Simulation summary

r²SCAN run on Br1 C4 I1 K2 N4 (C2/m) finished: Hill-averaged shear modulus G_H = 3.87 GPa, modulus of elasticity (Hill average) = 10.51 GPa, maximum zone-centre phonon frequency ω_max of the modelled cell = 2183 cm⁻¹, ν_VRH = 0.357, longitudinal wave velocity of the polycrystalline aggregate = 2.814 km/s, polycrystalline shear wave velocity = 1.328 km/s
HISS run on Al1 Au1 Se2 (C2/m) finished: Hill-averaged shear modulus G_H = 25.75 GPa, modulus of elasticity (Hill average) = 69.13 GPa, ν_VRH = 0.342, longitudinal wave velocity of the polycrystalline aggregate = 3.917 km/s, polycrystalline shear wave velocity = 1.918 km/s, Debye temperature Θ_D from the average sound velocity = 226.7 K
MACE-MPA-0 (machine-learned potential) run on Cu1 Ni4 Pd3 (R-3m) finished: Hill-averaged shear modulus G_H = 72.96 GPa, modulus of elasticity (Hill average) = 191.7 GPa, stiffness matrix element C11 = 283.6 GPa, stiffness matrix element C12 = 121.5 GPa, stiffness matrix element C13 = 103.9 GPa, stiffness matrix element C33 = 317.6 GPa
MACE-MPA-0 (machine-learned potential) run on Hf1 O8 P2 Sr1 (C2/m) finished: Hill-averaged shear modulus G_H = 39.19 GPa, modulus of elasticity (Hill average) = 97.21 GPa, ν_VRH = 0.240, longitudinal wave velocity of the polycrystalline aggregate = 5.127 km/s, polycrystalline shear wave velocity = 2.997 km/s, Debye temperature Θ_D from the average sound velocity = 406.1 K
SevenNet-l3i5 (machine-learned potential) run on Rh1 W3 (Pm-3m) finished: Hill-averaged shear modulus G_H = 48.26 GPa, modulus of elasticity (Hill average) = 136.9 GPa, stiffness matrix element C11 = 295.2 GPa, stiffness matrix element C12 = 270.3 GPa, stiffness matrix element C44 = 108.3 GPa, ν_VRH = 0.418
PET-MAD-S 1.6+D3(BJ) (machine-learned potential) run on Ga4 S3 Te1 (P3m1) finished: Hill-averaged shear modulus G_H = 21.07 GPa, modulus of elasticity (Hill average) = 52.68 GPa, stiffness matrix element C11 = 100.1 GPa, stiffness matrix element C12 = 26.80 GPa, stiffness matrix element C13 = 12.22 GPa, stiffness matrix element C33 = 44.00 GPa
GGA-PBEsol run on Fr2NaGaCl6 (Fm-3m) finished: Hill-averaged shear modulus G_H = 12.58 GPa, modulus of elasticity (Hill average) = 31.75 GPa, stiffness matrix element C11 = 39.50 GPa, stiffness matrix element C12 = 13.55 GPa, stiffness matrix element C44 = 12.33 GPa, maximum zone-centre phonon frequency ω_max of the modelled cell = 280.0 cm⁻¹
EAM (force field) run on Au1 Pd5 (Cmmm) finished: Hill-averaged shear modulus G_H = 43.19 GPa, modulus of elasticity (Hill average) = 120.2 GPa, ν_VRH = 0.392, longitudinal wave velocity of the polycrystalline aggregate = 4.260 km/s, polycrystalline shear wave velocity = 1.797 km/s, Debye temperature Θ_D from the average sound velocity = 244.8 K
SevenNet-0 (machine-learned potential) run on Al5 Bi1 P3 Sb1 (R3m) finished: Hill-averaged shear modulus G_H = 21.35 GPa, modulus of elasticity (Hill average) = 57.48 GPa, stiffness matrix element C11 = 95.82 GPa, stiffness matrix element C12 = 43.72 GPa, stiffness matrix element C13 = 43.31 GPa, stiffness matrix element C33 = 110.0 GPa
PET-OMAD-S+D3(BJ) (machine-learned potential) run on Al2 N5 Sc2 Y1 (Cm) finished: Hill-averaged shear modulus G_H = 140.8 GPa, modulus of elasticity (Hill average) = 343.2 GPa, maximum zone-centre phonon frequency ω_max of the modelled cell = 737.1 cm⁻¹, ν_VRH = 0.219, longitudinal wave velocity of the polycrystalline aggregate = 9.036 km/s, polycrystalline shear wave velocity = 5.422 km/s
MACE-MPA-0 (machine-learned potential) run on Se2 Te1 Zn3 (I-4m2) finished: Hill-averaged shear modulus G_H = 22.45 GPa, modulus of elasticity (Hill average) = 58.72 GPa, stiffness matrix element C11 = 87.16 GPa, stiffness matrix element C12 = 23.03 GPa, stiffness matrix element C13 = 42.37 GPa, stiffness matrix element C33 = 68.62 GPa
GGA-PBEsol run on Hg4 S1 Se1 Te2 (Amm2) finished: Hill-averaged shear modulus G_H = 12.74 GPa, modulus of elasticity (Hill average) = 35.07 GPa, ν_VRH = 0.377, longitudinal wave velocity of the polycrystalline aggregate = 2.856 km/s, polycrystalline shear wave velocity = 1.269 km/s, Debye temperature Θ_D from the average sound velocity = 136.2 K